According to DFT (PBEsol), In4N2PAs (space group P3m1) has a cell volume (8 atoms) of 164.7 Å³.
At the DFT (PBEsol) level, iridium(IV) oxide (IrO2) (space group P42/mnm, tetragonal) shows a cell volume (6 atoms) of 63.06 Å³ and a volume per atom of 10.51 Å³.
According to SevenNet-0 (machine-learned potential), Ni8GeSi7 (space group Pm) has a cell volume of 197.9 Å³, a number of atoms in the cell of 16 and a volume per atom of 12.37 Å³.
According to hybrid DFT (HSE06), LiCa7V4O12 (space group P3m1) has a cell volume (24 atoms) of 287.8 Å³.
According to Stillinger-Weber (force field), ordered ZnTe0.75Se0.25 (space group Amm2, orthorhombic) has a cell volume (16 atoms) of 430.2 Å³.
At the rigid-ion Morse (force field) level, TiO2 (space group P6222) shows a cell volume of 172.7 Å³ and a number of formula units Z of 3.
At the MACE-MPA-0 (machine-learned potential) level, InYAl (space group P63/mmc) shows a cell volume of 141.7 Å³ and a number of atoms in the cell of 6.
At the DFT (r2SCAN) level, Ce2Gd4NiO12 (space group P-1, triclinic) shows a cell volume of 259.5 Å³ and a number of atoms in the cell of 19.
According to r2SCAN+rVV10, Sc5BiSb4 (space group I4/m, tetragonal) has a cell volume (20 atoms) of 509.4 Å³.
According to DFT (r2SCAN), VWB3 (space group Cmcm, orthorhombic) has a cell volume (Z = 4) of 176.8 Å³.
According to r2SCAN+rVV10, LiBaBiTe (space group P4/nmm, tetragonal) has a cell volume (8 atoms) of 254.0 Å³ and a volume per atom of 31.75 Å³.
According to PET-OMat-S (machine-learned potential), Ti2TaMoC4 (space group P2/m, monoclinic) has a cell volume (Z = 1) of 83.92 Å³ and a volume per atom of 10.49 Å³.
At the DFT (PBE) level, CaTi4S8 (space group R-3m) shows a cell volume (hexagonal axes) of 831.0 Å³, a number of formula units Z of 3 and a volume per atom of 21.31 Å³.
According to DFT (r2SCAN), Gd2YMg2Si3O11N (space group I-4) has a cell volume of 1790 Å³ and a number of atoms in the cell of 160.
According to Stillinger-Weber (force field), CdZnTe2 (space group P3m1) has a cell volume (4 atoms) of 124.1 Å³.
According to DFT (PBEsol), Ca2PtIn (space group P4/mmm) has a cell volume (4 atoms) of 94.14 Å³.
According to hybrid DFT (HSE06), CaLuAlO4 (space group Pnma, orthorhombic) has a cell volume of 386.4 Å³ and a number of formula units Z of 4.
At the DFT (r2SCAN) level, Cu4InSb (space group F-43m) shows a cell volume (24 atoms) of 368.4 Å³.
At the PBE+D3(BJ) level, BiSbTe3 (space group Cm, monoclinic) shows a cell volume of 635.2 Å³ and a number of atoms in the cell of 20.
According to DFT (PBEsol), Ti2VC3 (space group I4/mmm) has a cell volume (Z = 2) of 113.8 Å³.
According to r2SCAN+D3(BJ), Bi2Sb4Se3Te6 (space group Cm, monoclinic) has a cell volume of 948.0 Å³, a number of formula units Z of 2 and a volume per atom of 31.60 Å³.
At the DFT (PBEsol) level, NdZn2Si2 (space group I4/mmm, tetragonal) shows a cell volume (Z = 2) of 172.7 Å³.
According to DFT (r2SCAN), Co7Ni8Ga (space group P4/mmm, tetragonal) has a cell volume (Z = 1) of 172.2 Å³ and a volume per atom of 10.76 Å³.
At the hybrid DFT (HSE06) level, ordered Ta0.5Nb0.5Mo3 (space group P4/mmm, tetragonal) shows a cell volume (8 atoms) of 127.3 Å³.